{"formula": "LaNiSb", "sg": "P63/mmc, #194", "xc": "DFT (r2SCAN)", "La 5d PDOS per atom integrated over occupied states": 2.1, "centre of gravity of the occupied La 5d states with respect to the Fermi energy [eV]": -2.50, "La 4f PDOS per atom integrated over occupied states": 0.2, "centre of gravity of the occupied La 4f states with respect to the Fermi energy [eV]": -1.64, "Ni 3d PDOS per atom integrated over occupied states": 9.0, "centre of gravity of the occupied Ni 3d states with respect to the Fermi energy [eV]": -1.54}
{"formula": "LaSe6Y3", "sg": "P21/m, #11", "xc": "hybrid DFT (HSE06)", "calculated lowest direct bandgap [eV]": 1.42}
{"formula": "GeMnNi2O6", "sg": "R3, #146", "xc": "r²SCAN+U", "remark": "without LO-TO splitting", "top zone-centre optical mode [cm⁻¹]": 718}
{"formula": "C14H12MnN6O6", "sg": "P21/c", "xc": "r²SCAN+rVV10", "distance to the convex hull [meV atom⁻¹]": 207, "cohesive energy (E_coh) [eV atom⁻¹]": 5.13, "density [g/cc]": 1.94}
{"formula": "usovite-type Ba2CaCr2CuF14", "xc": "r²SCAN+U", "G [GPa]": 30.2, "elastic modulus [GPa]": 77.8, "lateral contraction ratio ν": 0.29, "density [g/cc]": 4.60, "bulk modulus [GPa]": 60.8, "universal anisotropy index (5G_V/GR + KV/KR − 6)": 0.16}
{"formula": "TaNb5As2P4", "sg": "Imm2", "case": "-1% biaxial strain in the (001) plane", "xc": "PET-OMAD-S (machine-learned potential)", "lowest ω_opt(Γ) (< 0 if imaginary) [cm⁻¹]": 55.43}
{"formula": "ordered BaIn0.5Ga1.5Sn2", "sg": "P-4m2, #115", "xc": "DFT (r2SCAN)", "ħω_p [eV]": 5.18, "vF,rms [×10⁵ m/s]": 9.12, "ρ·λ [×10⁻¹⁶ Ω m²]": 18.8, "lowest plasma frequency ωp [eV]": 1.42, "maximum plasma energy ħω_p [eV]": 6.27, "electrical resistivity times electron mean free path (ρ·λ) for transport along the best axis [×10⁻¹⁶ Ω m²]": 13.2}
{"formula": "baghdadite (Ca3O9Si2Zr)", "xc": "DFT (r2SCAN)", "distance to the convex hull [meV atom⁻¹]": 0.0, "cohesive energy (E_coh) [eV atom⁻¹]": 6.52, "density [g/cc]": 3.49, "experimental value": "density = 3.48 g/cm³ (baghdadite, single crystal, natural, about 11% Ti on Zr site, X-ray density)"}
{"formula": "Mo2O11V2", "sg": "R-3m, #166", "case": "CB electrons", "xc": "r²SCAN+SOC", "remark": "The undoped crystal's own electrons and holes change the coefficient by 10 μV/K or more up to 10¹⁹ per cm³ at 900 K, and the second set's often at heavier doping and lower temperature too. Those values hang on the gap, and on giving electrons and holes the same relaxation time. r2SCAN usually makes a gap too narrow. HSE06 gives these bands a gap of 1.74 eV", "S (900 K, doping 1e+18 cm⁻³) [uV/K]": -442, "S (900 K, doping 1e+19 cm⁻³) [uV/K]": -532, "S (900 K, doping 1e+20 cm⁻³) [uV/K]": -360, "S (900 K, doping 1e+21 cm⁻³) [uV/K]": -187}
{"formula": "Ir3NiSi2(110) surface", "sg": "P-4m2, #115", "case": "NM calculation", "xc": "DFT (r2SCAN)", "surface formation energy [J m-2]": 2.33}
{"formula": "H6Mg3Pt", "sg": "Cmc21, #36", "xc": "DFT (r2SCAN)", "ΔEf [eV atom⁻¹]": -0.25}
{"formula": "La3RhIrPtSn3", "sg": "P-6", "xc": "DFT (r2SCAN)", "La 5d PDOS per atom integrated over occupied states": 2.2, "centre of gravity of the occupied La 5d states with respect to the Fermi energy [eV]": -2.54, "La 4f PDOS per atom integrated over occupied states": 0.2, "centre of gravity of the occupied La 4f states with respect to the Fermi energy [eV]": -1.76, "Rh 4d PDOS per atom integrated over occupied states": 8.4, "centre of gravity of the occupied Rh 4d states with respect to the Fermi energy [eV]": -2.31}
{"formula": "Y-114 (BaYCo4O7)", "sg": "Cmc21, #36", "xc": "r²SCAN+U", "ΔEf [eV atom⁻¹]": -2.04}
{"formula": "AlPd6Y", "sg": "P4/mmm, #123", "xc": "DFT (r2SCAN)", "zz component of the Y electric-field-gradient tensor in its principal axis system [×10²¹ V/m²]": -0.41, "Y-site field-gradient asymmetry parameter": 0.00, "zz component of the Al electric-field-gradient tensor in its principal axis system [×10²¹ V/m²]": -0.57, "Al-site field-gradient asymmetry parameter": 0.00, "magnitude of CQ(Al) [MHz]": 2.02, "highest pure quadrupole resonance frequency of aluminum [MHz]": 0.605}
{"formula": "Bi6TeO12", "sg": "R-3", "case": "Fe on Te's site", "xc": "r²SCAN+rVV10 with HSE06 band edges", "remark": "further charges may be stable", "emission FWHM at 300 K for electron capture in charge state -2 [eV]": 0.61}
{"formula": "Al2Mg2Se5", "sg": "P-3m1, #164", "case": "Se_Al defect, in the growth limit that most favours this defect", "xc": "r²SCAN+rVV10 with HSE06 band edges", "remark": "further charges may be stable", "formation energy (charge +1, Fermi level at VBM) [eV]": 1.20, "formation energy (charge 0, Fermi level at VBM) [eV]": 1.20, "formation energy (charge -1, Fermi level at VBM) [eV]": 1.92, "formation energy (charge -2, Fermi level at VBM) [eV]": 3.58, "formation energy (charge -3, Fermi level at VBM) [eV]": 5.12}